{"formula": "Ni3SnTe5", "sg": "P2/m", "xc": "r²SCAN", "mean Bader charge (Ni) [e]": 0.02, "mean Bader charge (Sn) [e]": 0.51, "mean Bader charge (Te) [e]": -0.11}
{"formula": "CaLa7Mn8O24", "sg": "Pm, No. 6", "xc": "r2SCAN+U", "mean Bader charge (Ca) [e]": 1.63, "mean Bader charge (La) [e]": 2.15, "mean Bader charge (Mn) [e]": 1.82, "mean Bader charge (O) [e]": -1.30}
{"formula": "Ba2Pd4Al3", "sg": "Cmce, No. 64", "xc": "r²SCAN", "mean Bader charge (Ba) [e]": 1.15, "mean Bader charge (Pd) [e]": -1.45, "mean Bader charge (Al) [e]": 1.16}
{"formula": "Mg2NbIn4", "sg": "I4/mmm", "xc": "r²SCAN", "mean Bader charge (Mg) [e]": 1.50, "mean Bader charge (Nb) [e]": 0.08, "mean Bader charge (In) [e]": -0.77}
{"formula": "Pd5Pt5Cu2", "sg": "C2/m, No. 12", "xc": "r²SCAN", "mean Bader charge (Pd) [e]": 0.05, "mean Bader charge (Pt) [e]": -0.22, "mean Bader charge (Cu) [e]": 0.42}
{"formula": "NpOCl4", "sg": "I4/m", "xc": "r2SCAN+rVV10", "mean Bader charge (Np) [e]": 2.57, "mean Bader charge (O) [e]": -0.95, "mean Bader charge (Cl) [e]": -0.40}
{"formula": "Hg2SnI2", "sg": "Cmmm, No. 65", "xc": "r2SCAN+rVV10", "mean Bader charge (Hg) [e]": 0.05, "mean Bader charge (Sn) [e]": 0.88, "mean Bader charge (I) [e]": -0.49}
{"formula": "Sr2CaSe3", "sg": "Immm, No. 71", "xc": "r2SCAN+rVV10", "mean Bader charge (Sr) [e]": 1.50, "mean Bader charge (Ca) [e]": 1.52, "mean Bader charge (Se) [e]": -1.50}
{"formula": "cryolite-type Na3TiF6", "xc": "r2SCAN+U", "mean Bader charge (Na) [e]": 0.91, "mean Bader charge (Ti) [e]": 2.19, "mean Bader charge (F) [e]": -0.82}
{"formula": "Rb2BaO2", "sg": "P2_1/c, No. 14", "xc": "r2SCAN+rVV10", "mean Bader charge (Rb) [e]": 0.77, "mean Bader charge (Ba) [e]": 1.39, "mean Bader charge (O) [e]": -1.47}
{"formula": "KCo2In9", "sg": "P6/mmm, No. 191", "xc": "r²SCAN", "mean Bader charge (K) [e]": 0.77, "mean Bader charge (Co) [e]": -0.54, "mean Bader charge (In) [e]": 0.03}
{"formula": "tricalcium diphosphide (Ca3P2)", "sg": "Ia-3, No. 206", "xc": "r2SCAN+rVV10", "mean Bader charge (Ca) [e]": 1.43, "mean Bader charge (P) [e]": -2.14}
{"formula": "Pd12Cu3Sn", "sg": "P4/mmm", "xc": "r²SCAN", "mean Bader charge (Pd) [e]": -0.15, "mean Bader charge (Cu) [e]": 0.31, "mean Bader charge (Sn) [e]": 0.91}
{"formula": "K2CeUO6", "sg": "Fm-3m, No. 225", "xc": "r²SCAN", "mean Bader charge (K) [e]": 0.86, "mean Bader charge (Ce) [e]": 2.39, "mean Bader charge (U) [e]": 2.98, "mean Bader charge (O) [e]": -1.18}
{"formula": "Mg3Ag4Zn4", "sg": "I4/mmm", "xc": "r²SCAN", "mean Bader charge (Mg) [e]": 1.56, "mean Bader charge (Ag) [e]": -0.97, "mean Bader charge (Zn) [e]": -0.20}
{"formula": "HoRu2Si2", "sg": "I4/mmm, No. 139", "xc": "r²SCAN", "mean Bader charge (Ho) [e]": 1.72, "mean Bader charge (Ru) [e]": -1.15, "mean Bader charge (Si) [e]": 0.29}
{"formula": "V3CrFe2", "sg": "Cmmm, No. 65", "xc": "r²SCAN", "mean Bader charge (V) [e]": 0.68, "mean Bader charge (Cr) [e]": -0.36, "mean Bader charge (Fe) [e]": -0.85}
{"formula": "La2MgPd4As3", "sg": "P-4m2", "xc": "r²SCAN", "mean Bader charge (La) [e]": 1.60, "mean Bader charge (Mg) [e]": 1.54, "mean Bader charge (Pd) [e]": -0.72, "mean Bader charge (As) [e]": -0.63}
{"formula": "ordered Ta0.1875Nb0.8125", "sg": "Amm2, No. 38", "xc": "r²SCAN", "mean Bader charge (Ta) [e]": -0.16, "mean Bader charge (Nb) [e]": 0.04}
{"formula": "ScTiGe4", "sg": "Amm2, No. 38", "xc": "r²SCAN", "mean Bader charge (Sc) [e]": 1.49, "mean Bader charge (Ti) [e]": 1.32, "mean Bader charge (Ge) [e]": -0.70}
{"formula": "B2 LaMg", "sg": "Pm-3m, No. 221", "xc": "r²SCAN", "mean Bader charge (La) [e]": 0.64, "mean Bader charge (Mg) [e]": -0.64}
{"formula": "LaIrF6", "sg": "P-31c, No. 163", "xc": "r²SCAN", "mean Bader charge (La) [e]": 2.41, "mean Bader charge (Ir) [e]": 1.77, "mean Bader charge (F) [e]": -0.70}
{"formula": "C6H2Cl4", "sg": "P2_1/c, No. 14", "xc": "r2SCAN+rVV10", "mean Bader charge (C) [e]": 0.10, "mean Bader charge (H) [e]": 0.10, "mean Bader charge (Cl) [e]": -0.19}
{"formula": "CaAgAs", "sg": "P-62m, No. 189", "xc": "r²SCAN", "mean Bader charge (Ca) [e]": 1.41, "mean Bader charge (Ag) [e]": -0.14, "mean Bader charge (As) [e]": -1.27}
{"formula": "AgMnCrCl6", "sg": "P-31c, No. 163", "xc": "r2SCAN+U", "mean Bader charge (Ag) [e]": 0.69, "mean Bader charge (Mn) [e]": 1.46, "mean Bader charge (Cr) [e]": 1.66, "mean Bader charge (Cl) [e]": -0.63}
{"formula": "RbTlAu2Se2", "sg": "Amm2, No. 38", "xc": "r2SCAN+rVV10", "mean Bader charge (Rb) [e]": 0.80, "mean Bader charge (Tl) [e]": 0.56, "mean Bader charge (Au) [e]": -0.13, "mean Bader charge (Se) [e]": -0.56}
{"formula": "Mn2Fe3Sb(PO4)6", "sg": "R3, No. 146", "xc": "r2SCAN+U", "mean Bader charge (Mn) [e]": 1.64, "mean Bader charge (Fe) [e]": 2.08, "mean Bader charge (Sb) [e]": 3.25, "mean Bader charge (P) [e]": 3.90, "mean Bader charge (O) [e]": -1.51}
{"formula": "Ti4CoSi", "sg": "P4/mcc, No. 124", "xc": "r²SCAN", "mean Bader charge (Ti) [e]": 0.89, "mean Bader charge (Co) [e]": -1.85, "mean Bader charge (Si) [e]": -1.69}
{"formula": "Y2PtAu3", "sg": "Pmm2, No. 25", "xc": "r²SCAN", "mean Bader charge (Y) [e]": 1.84, "mean Bader charge (Pt) [e]": -1.16, "mean Bader charge (Au) [e]": -0.84}
{"formula": "Cs2Ti(IO3)6", "sg": "R-3", "xc": "r²SCAN", "mean Bader charge (Cs) [e]": 0.91, "mean Bader charge (Ti) [e]": 2.41, "mean Bader charge (I) [e]": 2.71, "mean Bader charge (O) [e]": -1.14}
{"formula": "AgNi2CoF8", "sg": "Cmmm, No. 65", "xc": "r2SCAN+U", "mean Bader charge (Ag) [e]": 1.22, "mean Bader charge (Ni) [e]": 1.52, "mean Bader charge (Co) [e]": 1.65, "mean Bader charge (F) [e]": -0.74}
{"formula": "Ag6Zn3Al", "sg": "P2_1/m, No. 11", "xc": "r²SCAN", "mean Bader charge (Ag) [e]": -0.33, "mean Bader charge (Zn) [e]": 0.29, "mean Bader charge (Al) [e]": 1.15}